We ran GGA-PBEsol on SmFeGa in P4/nmm, no. 129 (using the SmFeSi cell parameters) and found that its mean density of states in a window of roughly ±0.2 eV centred on E_F is 4.089 states/eV per atom, its spin polarisation in the vicinity of the Fermi level is 52.06 % and its maximum local spin moment is 5.592 Bohr magnetons.

When L12 TiAl3 in Pm-3m (-3% uniaxial strain along [110]) is calculated with LDA, the mean density of states in a window of roughly ±0.2 eV centred on E_F is 0.572 states/eV per atom, the mean carrier speed at the Fermi energy is 5.183 10⁵ m/s, the strain-induced change in total energy is 9.998 meV/atom and the σ (uniaxial, tension positive) is -7.129 GPa.

When Mg7Sn in P-6m2, no. 187 is calculated with LDA (remark: doubtful: the k-mesh, or the interpolation on it, may be too coarse), the mean density of states in a window of roughly ±0.2 eV centred on E_F is 0.471 states/eV per atom.

We ran r2SCAN+SOC on AgCu5Zn4(101) surface in P4/mmm, no. 123 (11.4 Å thick) (remark: doubtful: the k-mesh, or the interpolation on it, may be too coarse) and found that its mean density of states in a window of roughly ±0.2 eV centred on E_F is 0.245 states/eV per atom.

When YHf2N3 in P-3m1, no. 164 is calculated with GGA-PBEsol, the mean density of states in a window of roughly ±0.2 eV centred on E_F is 0.245 states/eV per atom.

We ran rev-vdW-DF2 on CaCu2P in I-4m2, no. 119 and found that its mean density of states in a window of roughly ±0.2 eV centred on E_F is 0.501 states/eV per atom and its mean carrier speed at the Fermi energy is 3.840 10⁵ m/s.

When AgCu2AsO4 in I-42m, no. 121 is calculated with r²SCAN, the mean density of states in a window of roughly ±0.2 eV centred on E_F is 0.660 states/eV per atom.

When the (100) surface of La4GaSb in C2/c (4.1 Å film) is calculated with BLYP, the mean density of states in a window of roughly ±0.2 eV centred on E_F is 1.796 states/eV per atom.

When HfTiNbSn in P4mm, no. 99 (biaxially strained by -1.6% in the (001) plane) is calculated with PBEsol+SOC, the mean density of states in a window of roughly ±0.2 eV centred on E_F is 0.707 states/eV per atom, the mean carrier speed at the Fermi energy is 3.863 10⁵ m/s, the strain-induced change in total energy is 6.441 meV/atom and the average in-plane stress (tensile positive) is -3.287 GPa.

When YCoGa(10-10) surface in P-62m, no. 189 (6.0 Å thick) is calculated with GGA-PBEsol, the mean density of states in a window of roughly ±0.2 eV centred on E_F is 0.678 states/eV per atom.

When In3AuAl3Ge2 in P-62m, no. 189 (+2.4% biaxial strain in (10-10), no Poisson relaxation) is calculated with HSE, the mean density of states in a window of roughly ±0.2 eV centred on E_F is 0.352 states/eV per atom and the average in-plane stress (tensile positive) is 3.282 GPa.

We ran HSE on the (001) surface of Au2Cu in I4/mmm (22.9 Å film) (remark: doubtful) and found that its mean density of states in a window of roughly ±0.2 eV centred on E_F is 0.249 states/eV per atom.

When the (10-10) surface of La3RhAl3Sn2 in P-62m (12.9 Å film) is calculated with HSE, the mean density of states in a window of roughly ±0.2 eV centred on E_F is 0.435 states/eV per atom.

We ran GGA-PBEsol on W2Mo4RuRh in Pmmm, no. 47 and found that its mean density of states in a window of roughly ±0.2 eV centred on E_F is 1.126 states/eV per atom, its Hill shear modulus is 112.2 GPa, its E_Hill is 299.1 GPa, its Hill-averaged Poisson ratio is 0.333, its longitudinal sound velocity v_l (polycrystalline) is 5.837 km/s and its isotropic aggregate V_S is 2.919 km/s.

When CeTeH in P63/mmc is calculated with MGGAC, the mean density of states in a window of roughly ±0.2 eV centred on E_F is 1.899 states/eV per atom, the spin polarisation in the vicinity of the Fermi level is 100 % and the maximum local spin moment is 1.008 Bohr magnetons.

When CaLaPdAu(110) surface in F-43m, no. 216 (7.6 Å thick) is calculated with HSEsol+SOC, the mean density of states in a window of roughly ±0.2 eV centred on E_F is 0.600 states/eV per atom.

We ran HSE on TiWO3(100) surface in C2/m, no. 12 (15.6 Å thick) and found that its mean density of states in a window of roughly ±0.2 eV centred on E_F is 0.229 states/eV per atom.

When Pd2Ni3In2 in C2/m, no. 12 (shear strain of +4.5% between the [100] and [010] directions) is calculated with vdW-DF-cx, the mean density of states in a window of roughly ±0.2 eV centred on E_F is 0.718 states/eV per atom.

When W2Si3C5 in Imm2, no. 44 is calculated with mBEEF, the mean density of states in a window of roughly ±0.2 eV centred on E_F is 0.368 states/eV per atom.

When BaAl2NbO6 in I-42m, no. 121 (at a pressure of 4 GPa) is calculated with revTPSS, the mean density of states in a window of roughly ±0.2 eV centred on E_F is 0.497 states/eV per atom.

We ran HSE on TiIr7 in Fm-3m, no. 225 (+2% biaxial strain in (001), no Poisson relaxation) and found that its mean density of states in a window of roughly ±0.2 eV centred on E_F is 0.712 states/eV per atom, its strain-induced change in total energy is 28.28 meV/atom and its average in-plane stress (tensile positive) is 15.28 GPa.

When L12 Pd3Au in Pm-3m, no. 221 is calculated with WC (remark: doubtful), the mean density of states in a window of roughly ±0.2 eV centred on E_F is 1.352 states/eV per atom.

We ran GGA-PBEsol on Pt3AgGa2 in P4/mmm, no. 123 and found that its mean density of states in a window of roughly ±0.2 eV centred on E_F is 0.338 states/eV per atom, its Hill shear modulus is 43.94 GPa, its E_Hill is 122.4 GPa, its elastic stiffness constant C11 is 290.2 GPa, its elastic stiffness constant C12 is 117.6 GPa and its elastic stiffness constant C13 is 166.6 GPa.

When MgIr2Sn2 in P-3m1 (+1.5% biaxial strain in the (11-20) plane) is calculated with HISS+SOC, the mean density of states in a window of roughly ±0.2 eV centred on E_F is 0.322 states/eV per atom, the strain-induced change in total energy is 7.262 meV/atom and the average in-plane stress (tensile positive) is 4.021 GPa.

When Ru5Ir in Cmmm (on the lattice of Fe5Ir) is calculated with GGA-PBEsol, the mean density of states in a window of roughly ±0.2 eV centred on E_F is 1.372 states/eV per atom.

We ran GGA-PBEsol on the (100) surface of La3AlO in Cmcm (5.7 Å film) and found that its mean density of states in a window of roughly ±0.2 eV centred on E_F is 1.086 states/eV per atom.

When γ′-TaCo3 is calculated with LAK, the mean density of states in a window of roughly ±0.2 eV centred on E_F is 0.638 states/eV per atom and the mean carrier speed at the Fermi energy is 2.890 10⁵ m/s.

When a (0001) film of Ni2AgIn2 (about 10 Å thick (on the ordered crystal's own axes), with Al for the outermost In) is calculated with r²SCAN, the mean density of states in a window of roughly ±0.2 eV centred on E_F is 0.578 states/eV per atom.

When Pd2Cu2Sn in C2/m, no. 12 (biaxially strained by +3% in the (001) plane) is calculated with MS-B86bl, the mean density of states in a window of roughly ±0.2 eV centred on E_F is 0.395 states/eV per atom, the strain-induced change in total energy is 9.018 meV/atom and the average in-plane stress (tensile positive) is 3.251 GPa.

We ran LDA on BaPt2Sb2 in I4/mmm, no. 139 and found that its mean density of states in a window of roughly ±0.2 eV centred on E_F is 0.420 states/eV per atom.

We ran OFR2 on IrNiSi4 in R-3m, no. 166 and found that its mean density of states in a window of roughly ±0.2 eV centred on E_F is 0.209 states/eV per atom.

When the (110) surface of OsAl in Pm-3m (6.4 Å film) is calculated with r²SCAN, the mean density of states in a window of roughly ±0.2 eV centred on E_F is 0.908 states/eV per atom.